Simulation summary

Formula & Symmetry & Theory & Result \\
\hline
MgLa$_2$SiO$_6$ & R-3, no. 148 & HSE06 & unit cell volume (hexagonal axes, 30 atoms) 329.4 Å³ \\
Bi4Ti3O12 & Cc & HSE06 & unit cell volume 982.7 Å³; number of formula units Z 4; volume per atom 12.93 Å³ \\
SrAg2Sn3 & P6/mmm & HSE06 & unit cell volume 158.3 Å³; number of atoms in the cell 6 \\
MgInAlO4 & Imma & HSE06 & unit cell volume (Z = 4) 310.5 Å³ \\
Zr$_6$In$_2$N & Fm-3m, no. 225 & r2SCAN & unit cell volume 730.4 Å³; number of atoms in the cell 36; volume per atom 20.29 Å³ \\
Ge4SSeTe2 & Fmm2 & PET-MAD-S 1.6 (machine-learned potential) & unit cell volume 808.9 Å³; number of formula units Z 4; volume per atom 25.28 Å³ \\
Ca3Ag3P2As & P-62m & PET-MAD-S 1.6 (machine-learned potential) & unit cell volume (Z = 1) 183.5 Å³; volume per atom 20.39 Å³ \\
MnCo$_7$ & Fm-3m, no. 225 & r2SCAN & unit cell volume (Z = 4) 356.8 Å³; volume per atom 11.15 Å³ \\
In2Si2O7 & C2/m & PET-OMAD-S (machine-learned potential) & unit cell volume 265.1 Å³; number of atoms in the cell 22; volume per atom 12.05 Å³ \\
Y$_4$Rh$_3$Pt & P4/mmm, no. 123 & MACE-MPA-0 (machine-learned potential) & unit cell volume (8 atoms) 165.0 Å³ \\
Al$_4$BSb$_5$ & R3m, no. 160 & optB88-vdW & unit cell volume (hexagonal axes) 836.6 Å³; number of atoms in the cell 30 \\
tin monoxide & Cmce, no. 64 & LDA & unit cell volume 269.6 Å³; number of formula units Z 8 \\
C$_{28}$H$_{24}$N$_6$ & P-1, no. 2 & r2SCAN+rVV10 & unit cell volume 522.6 Å³; number of atoms in the cell 58; volume per atom 9.010 Å³ \\
Zn2HgSe2Te & Cm & HSE06 & unit cell volume 324.4 Å³; number of formula units Z 2 \\
CsNa$_2$TaTeSe$_3$ & Cm, no. 8 & HSE06 & unit cell volume 563.7 Å³; number of formula units Z 2 \\
TiNb$_2$CN$_2$ & I4mm, no. 107 & MACE-MPA-0 (machine-learned potential) & unit cell volume (Z = 2) 127.8 Å³ \\